Calculated properties

Q: What does r2SCAN0 give for IrSi23O47F (Amm2, orthorhombic)?
A: The unit cell volume is 1119 Å³, the number of atoms in the cell is 144 and the volume per atom is 7.770 Å³.

Task: estimate the DFT (PBEsol) result for intermetallic Tc2Al (I4/mmm, tetragonal).
Answer: unit cell volume (Z = 2) 82.62 Å³ and volume per atom 13.77 Å³

Q: What does DFT (r2SCAN) give for intermetallic ScRh4In3 (I4/mmm, tetragonal)?
A: The unit cell volume (16 atoms) is 262.2 Å³.

Task: estimate the optB86b-vdW result for Ag4SnSe5 (silver tin selenide) (I4/m, tetragonal).
Answer: unit cell volume (20 atoms) 429.4 Å³

Q: What does r2SCAN+D3(BJ) give for NbOClBr2 (C2, monoclinic)?
A: The volume of the conventional unit cell is 505.4 Å³ and the number of atoms in the cell is 20.

Task: estimate the PET-OMAD-S (machine-learned potential) result for Ca2SbI (R-3m, rhombohedral).
Answer: cell volume (hexagonal axes, 12 atoms) 399.9 Å³

Task: estimate the DFT (r2SCAN) result for CsTeO2F (Cm, monoclinic).
Answer: cell volume 212.6 Å³ and number of formula units Z 2

Q: What does rev-vdW-DF2 give for Ti4ZrTe10 (titanium zirconium telluride) (P-3m1, trigonal)?
A: The conventional cell volume is 406.0 Å³ and the number of atoms in the cell is 15.

Q: What does PET-OMAD-S (machine-learned potential) give for Sc5GaN6 (scandium gallium nitride) (P-6m2, hexagonal)?
A: The unit cell volume is 153.7 Å³ and the number of atoms in the cell is 12.

Q: What does PET-OMat-S (machine-learned potential) give for L11 PtPd (R-3m, rhombohedral)?
A: The unit cell volume (hexagonal axes) is 92.25 Å³, the number of formula units Z is 3 and the volume per atom is 15.38 Å³.

Q: What does MACE-MPA-0 (machine-learned potential) give for LuYNi2In (Amm2)?
A: The volume of the unit cell is 201.3 Å³, the number of formula units Z is 2 and the volume per atom is 20.13 Å³.

Task: estimate the DFT (r2SCAN) result for Pb7SSe5Te (R3m, rhombohedral).
Answer: unit cell volume (hexagonal axes) 1250 Å³ and number of atoms in the cell 42

Task: estimate the DFT (r2SCAN) result for Cs5Lu3Sn8O23 (cesium lutetium tin oxide) (P-1, triclinic).
Answer: cell volume 1493 Å³ and number of atoms in the cell 78

Q: What does DFT (r2SCAN) give for PbMn4Se2Te3 (I-4m2, tetragonal)?
A: The unit cell volume is 638.7 Å³ and the number of atoms in the cell is 20.

Task: estimate the DFT (r2SCAN) result for B20 cobalt monosilicide (P213, cubic).
Answer: cell volume V (8 atoms) 84.19 Å³

Q: What does PW91 give for LiAsCr4O8 (Imm2, orthorhombic)?
A: The volume of the unit cell (28 atoms) is 304.2 Å³ and the volume per atom is 10.86 Å³.

Task: estimate the r2SCAN+rVV10 result for LiLaCl4 (lithium lanthanum chloride) (I41/a, tetragonal).
Answer: unit cell volume (24 atoms) 585.1 Å³

Task: estimate the r2SCAN+U result for Sr3AcV2O8 (strontium actinium vanadium oxide) (C2, monoclinic).
Answer: cell volume 381.9 Å³ and number of atoms in the cell 28

Q: What does HSE06+D3(BJ) give for nickel diselenide (NiSe2) (P-3m1, trigonal)?
A: The unit cell volume (3 atoms) is 50.34 Å³ and the volume per atom is 16.78 Å³.

Task: estimate the r2SCANh result for Ga16Al16As31N (Fmm2, orthorhombic).
Answer: volume of the unit cell 5686 Å³ and number of formula units Z 4

Task: estimate the r2SCAN+D3(BJ) result for Sb2STe2 (Cm, monoclinic).
Answer: cell volume V 603.4 Å³ and number of atoms in the cell 20

Task: estimate the PET-OMat-S (machine-learned potential) result for intermetallic Ru5CoAl6 (Cmmm, orthorhombic).
Answer: cell volume V (24 atoms) 318.8 Å³ and volume per atom 13.28 Å³

Q: What does DFT (r2SCAN) give for Na3TeF (Pm-3m, cubic)?
A: The conventional cell volume (5 atoms) is 101.7 Å³.

Q: What does SOGGA11 give for intermetallic Ir2PtCuAl2 (C2, monoclinic)?
A: The cell volume (Z = 2) is 169.6 Å³ and the volume per atom is 14.14 Å³.